Simulation summary

With GGA-PBEsol, we obtain for ScRbGeBr₂Cl₄ (space group C2) a unit cell volume of 577.7 Å³, a number of formula units Z of 2 and a volume per atom of 32.09 Å³. With GGA-PBEsol, we obtain for WVN (space group P4/nmm) a volume of the conventional unit cell (Z = 2) of 65.45 Å³ and a volume per atom of 10.91 Å³. With optB86b-vdW, we obtain for SnTiBa₂O₆ (space group Pmm2) a unit-cell volume (Z = 1) of 136.0 Å³ and a volume per atom of 13.60 Å³. With GGA-PBEsol, we obtain for Yb2Ni4AsP3 (space group Amm2) (remark: doubtful: it relaxed to a cell whose proportions differ from the given one's by over 8%) a unit cell volume of 278.9 Å³ and a number of formula units Z of 2. With r²SCAN, we obtain for RuZrPb₂O₆ (space group Fm3̄m) a volume of the unit cell (40 atoms) of 530.6 Å³ and a volume per atom of 13.27 Å³. With HSE, we obtain for Sn3GeSi2 (space group Imm2) a conventional cell volume (Z = 2) of 330.8 Å³. Calculations on GaMn₂B₂ (space group Cmmm) with r²SCAN yield a conventional cell volume (Z = 2) of 99.90 Å³ and a volume per atom of 9.990 Å³. With Hartree-Fock, we obtain for CuGaI4 (space group C2) a unit-cell volume (Z = 2) of 615.6 Å³ and a volume per atom of 51.30 Å³. Calculations on Th₂N₃H (space group P3m1) with r²SCAN yield a cell volume of 85.98 Å³ and a number of formula units Z of 1. With HSE, we obtain for Bi₁₆ZrO₄₀S₇ (space group P1) a conventional cell volume of 1008 Å³ and a number of atoms in the cell of 64. Calculations on Zn₈S₄Se₃Te (space group P3m1) with MACE-MPA-0 (machine-learned potential) yield a conventional cell volume of 361.7 Å³ and a number of formula units Z of 1. With GGA-PBEsol, we obtain for InNaSiF₆ (space group P312) a unit-cell volume (Z = 1) of 145.7 Å³. With r²SCAN, we obtain for zincblende CdS a cell volume (Z = 4) of 202.5 Å³. With r²SCAN, we obtain for Sc2Al2Si2C5 (space group R-3m) a cell volume (hexagonal axes, Z = 3) of 373.9 Å³. Calculations on AlAgSe₂ (space group Amm2) with r²SCAN yield a unit-cell volume of 800.2 Å³ and a number of atoms in the cell of 32. Calculations on HAlSO₅ (space group C2/c) with HSE yield a unit-cell volume (Z = 4) of 309.6 Å³. Calculations on GaPdRhCa₂ (space group Imm2) with GGA-PBEsol yield a cell volume of 203.9 Å³ and a number of atoms in the cell of 10. Calculations on In4SbAsP2 (space group P-42m) with PET-OMat-S (machine-learned potential) yield a volume of the conventional unit cell (8 atoms) of 237.1 Å³. With MACE-MPA-0 (machine-learned potential), we obtain for Nb2MnRu3 (space group P4/mmm) a unit cell volume (Z = 1) of 92.52 Å³. Calculations on LaCuSe2 (space group P21/c) with r2SCAN+rVV10 yield a cell volume V of 375.7 Å³, a number of atoms in the cell of 16 and a volume per atom of 23.48 Å³. With HSEsol, we obtain for CsHS (space group P2₁/m) a cell volume V (Z = 2) of 178.4 Å³. Calculations on NiGdSi (space group P2₁/c) with PBE+U yield a unit cell volume (Z = 8) of 433.7 Å³. Calculations on TaSbI (space group P3m1) with PBE+D3(BJ) yield a unit cell volume (3 atoms) of 77.15 Å³. Calculations on MnKRbO₂ (space group C2/c) with PBE+U yield a cell volume (Z = 4) of 414.8 Å³. Calculations on L11 CuPt with optB88-vdW yield a unit-cell volume (hexagonal axes, 6 atoms) of 84.39 Å³. Calculations on MnNa₂F₆ (space group P3̄1m) with GGA-PBEsol yield a conventional cell volume (Z = 1) of 112.6 Å³ and a volume per atom of 12.51 Å³. With r²SCAN, we obtain for PdHf₄C₃ (space group P6₃/mmc) a volume of the unit cell of 225.3 Å³ and a number of formula units Z of 2. With PBE+D3(BJ), we obtain for ScHS2 (space group Cmc21) a conventional cell volume (16 atoms) of 302.2 Å³. Calculations on PdHf₂ (space group I4/mmm) with r2SCAN-L yield a unit cell volume (6 atoms) of 116.2 Å³. With GGA-PBE, we obtain for YLuSc2O6 (space group P-6m2) a cell volume of 269.9 Å³ and a number of formula units Z of 2. Calculations on Pt₂WSi₃ (space group Pmc2₁) with MACE-MPA-0 (machine-learned potential) yield a cell volume V of 177.4 Å³ and a number of formula units Z of 2. With N12-SX, we obtain for VCsOBr₂Cl₂ (space group C2) a cell volume V (14 atoms) of 434.2 Å³.